Calculated properties

LDA run on bct silicon [I4/mmm] finished: volume of the conventional unit cell (8 atoms) = 166.9 Å³, volume per atom = 20.86 Å³
r2SCAN run on NbTaTi2Si4 [Pmmm] finished: volume of the conventional unit cell = 120.8 Å³, number of formula units Z = 1, volume per atom = 15.09 Å³
r2SCAN run on Ga4Pt2Zn3 [C2/m] finished: volume of the conventional unit cell = 285.9 Å³, number of atoms in the cell = 18
PBEsol run on CdHgSSe [Ima2] finished: volume of the conventional unit cell = 857.9 Å³, number of formula units Z = 8
r2SCAN run on alpha-quartz silicon dioxide [P3221] finished: volume of the conventional unit cell = 113.9 Å³, number of atoms in the cell = 9, volume per atom = 12.66 Å³
LDA run on rutile-type zirconium oxide finished: volume of the conventional unit cell (Z = 2) = 74.49 Å³
PET-OMat-S (machine-learned potential) run on Y7LuC3N [R3m] finished: volume of the conventional unit cell (hexagonal axes, 36 atoms) = 795.8 Å³
r2SCAN run on LaNi12 [I4/mmm] finished: volume of the conventional unit cell (26 atoms) = 318.2 Å³, volume per atom = 12.24 Å³
PET-OMAD-S (machine-learned potential) run on AgCuSnTe3 [P21/m] finished: volume of the conventional unit cell = 303.5 Å³, number of formula units Z = 2, volume per atom = 25.29 Å³
PET-OMat-S (machine-learned potential) run on BiNiPt6 [P4/mmm] finished: volume of the conventional unit cell = 130.4 Å³, number of atoms in the cell = 8
HSE12 run on RhTa5 [P4/mmm] finished: volume of the conventional unit cell = 103.4 Å³, number of atoms in the cell = 6
r2SCAN run on AgCaGaLa [F-43m] finished: volume of the conventional unit cell (Z = 4) = 417.6 Å³
r2SCAN run on CsEuTe2 [P63/mmc] finished: volume of the conventional unit cell (Z = 2) = 340.9 Å³
B3LYP+SOC run on Ba2O4Pd [Cmmm] finished: volume of the conventional unit cell (Z = 2) = 278.4 Å³
r2SCAN+rVV10 run on Cs2PtTe [P-3m1] finished: volume of the conventional unit cell (4 atoms) = 164.3 Å³, volume per atom = 41.08 Å³
SevenNet-0+D3(BJ) (machine-learned potential) run on ordered YSe0.25S1.75 [P1] finished: volume of the conventional unit cell (12 atoms) = 276.2 Å³